DFT results

La₂CCl₂ in P3̄m1 by PET-OMat-S+D3(BJ) (machine-learned potential) (remark: without LO-TO splitting) => highest Γ-point phonon frequency 406 cm^-1
Ni₄Al₃Si in R3 by r2SCAN => ε″ (interband, 3 eV) 15, ε″ (interband, 5 eV) 11
P-3m1 MgI2(0001) on Imma Zn2SnO4(101) [spinel (111)] by r2SCAN+rVV10 with HSE06 band edges => hole barrier from MgI₂ into Zn₂SnO₄ -1.05 eV, electron barrier from Zn₂SnO₄ into MgI₂ 0.276 eV
Pb₈MnFe₂F₂₄ in P2₁/c by r2SCAN+U => hull distance 0.0 meV per atom, theoretical density 7.35 g/cm³, formation enthalpy with spin-orbit coupling -2.559 eV atom⁻¹
C₁₀H₁₆B₂Cl₆P₂ in Cmc2₁ by r2SCAN+rVV10 => m_h* (∥ c) 4.4 m₀, hole effective mass along [100] 16 m₀, hole effective mass along [010] 16 m₀
MnAs₂Se₄ in C2/m by r2SCAN+rVV10 => stiffness coefficient c46 -1.5 GPa
CdZn4Se5 in I-4m2, (001) surface, ending in half a plane of Cd over Se, from the bulk band edges by r2SCAN => valence band maximum below the vacuum level 5.26 eV
Ba2Al2O5 in Imma, O vacancy by HSE06 (remark: further charges may be stable; The perfect crystal gains by a distortion that a defect or a carrier set off in another calculation, so it is probably unstable at 0 K, and these numbers are for the undistorted form; From another starting structure this defect rearranged the whole cell, so a lower form exists, its energies are upper limits, and its levels may be wrong) => ε(2+/1+) − E_v 1.83 eV, E_c − ε(2+/1+) 2.33 eV, ε(1+/0) − E_v 2.20 eV, E_c − ε(1+/0) 1.96 eV